formula  space group  theory  remark  result
cubic Fe-Ga compound FeGa2  Fm-3m  HSE  not the ground state; doubtful  unit cell volume 177.5 Å³; number of formula units Z 4; volume per atom 14.79 Å³
cubic Ru-Sn compound Ru3Sn7  Im-3m  OFR2  -  unit cell volume (40 atoms) 818.4 Å³; volume per atom 20.46 Å³
cubic Sr2HfLaO6 (strontium hafnium lanthanum oxide)  Fm-3m  DFT-LDA  -  cell volume (40 atoms) 622.7 Å³
tetragonal La2NiO4 (lanthanum nickel oxide)  P4_2/ncm  r²SCAN+U  -  cell volume (Z = 4) 382.8 Å³; volume per atom 13.67 Å³
monoclinic Lu8Y7FeO32  Cm  PBE0  -  unit cell volume 1182 Å³; number of atoms in the cell 96
rhombohedral In2GaAl2N5 (indium gallium aluminum nitride)  R3m  PET-MAD-S 1.6 (machine-learned potential)  -  unit-cell volume (hexagonal axes) 378.7 Å³; number of formula units Z 3; volume per atom 12.62 Å³
HfRh4Ag2Si  P4/mmm  HSEsol+SOC  -  cell volume V 116.1 Å³; number of formula units Z 1
triclinic In4Ag4Te7Se  P1  GGA-PBEsol  -  unit cell volume 518.3 Å³; number of formula units Z 1
tetragonal Nb5RuGe2 (niobium ruthenium germanide)  P-4m2  MACE-MPA-0 (machine-learned potential)  -  unit cell volume (Z = 1) 132.0 Å³; volume per atom 16.50 Å³
trigonal Sr3NiBi2O9 (strontium nickel bismuth oxide)  P-3m1  GGA-PBEsol  -  conventional cell volume (Z = 1) 205.1 Å³; volume per atom 13.68 Å³
LaNi2Zn5  Immm  r²SCAN  -  conventional cell volume 259.8 Å³; number of formula units Z 2
monoclinic HgCd4S3Te2  Cm  PET-OMat-S (machine-learned potential)  -  unit cell volume 599.1 Å³; number of atoms in the cell 20
tetragonal Mo-Cu-Al compound Mo3CuAl4  P4/mmm  r²SCAN  -  cell volume 116.6 Å³; number of atoms in the cell 8
CaYCu2Sn2  P-3m1  r²SCAN  -  conventional cell volume (6 atoms) 134.8 Å³; volume per atom 22.47 Å³
trigonal Sr3Ti2HfO9 (strontium titanium hafnium oxide)  P-3m1  GGA-PBEsol  -  conventional cell volume (Z = 1) 186.6 Å³
orthorhombic ZrNiSi2 (zirconium nickel silicide)  Pmn2_1  GGA-PBEsol  -  unit cell volume 112.5 Å³; number of formula units Z 2
TlSe-type TlS  -  r²SCAN  -  cell volume (Z = 8) 428.2 Å³
monoclinic HfZrO (hafnium zirconium oxide)  P2_1/c  r²SCAN  -  unit cell volume 186.8 Å³; number of formula units Z 4
cubic PtGe (platinum germanide)  Pm-3m  GGA-PBE  -  unit-cell volume 32.49 Å³; number of atoms in the cell 2
zincblende ZnO  -  r²SCAN+D3(BJ)  -  volume of the unit cell 93.14 Å³; number of formula units Z 4
tetragonal Y-Co-Zn compound YCo2Zn9  I4_1/amd  r²SCAN  -  conventional cell volume (Z = 4) 705.6 Å³; volume per atom 14.70 Å³
orthorhombic ZrCu2Ge2 (zirconium copper germanide)  Fmmm  DFT-LDA  -  cell volume (20 atoms) 297.2 Å³
monoclinic Bi14Mo5O36 (bismuth molybdenum oxide)  C2  r²SCAN  -  unit cell volume 1669 Å³; number of atoms in the cell 110
orthorhombic tridymite (SiO2)  C2221  non-SCC DFTB (tight binding)  -  cell volume V 333.7 Å³; number of atoms in the cell 24
tetragonal In4GaN5 (indium gallium nitride)  I-4  HISS  -  conventional cell volume 284.7 Å³; number of formula units Z 2; volume per atom 14.23 Å³
monoclinic MgZn3O4 (magnesium zinc oxide)  Cc  rigid-ion Morse (force field)  -  cell volume (32 atoms) 375.5 Å³
orthorhombic perovskite TiBaO3  -  rSCAN  -  cell volume V 130.8 Å³; number of formula units Z 2; volume per atom 13.08 Å³
monoclinic BiTl2SbTe4  C2/m  PET-OMat-S (machine-learned potential)  -  volume of the conventional unit cell 573.8 Å³; number of formula units Z 2
AgNi2InSb  P3m1  PET-OMat-S (machine-learned potential)  -  unit cell volume (5 atoms) 87.42 Å³; volume per atom 17.48 Å³
tetragonal RbBrCl  I4/mmm  r²SCAN+rVV10  -  cell volume 424.0 Å³; number of atoms in the cell 12
PtIn6Ge2O9  Fm-3m  r²SCAN  -  volume of the unit cell 1030 Å³; number of atoms in the cell 72; volume per atom 14.31 Å³
cubic Sc5AgS8 (scandium silver sulfide)  F-43m  r²SCAN+SOC  -  unit cell volume (Z = 4) 1235 Å³; volume per atom 22.06 Å³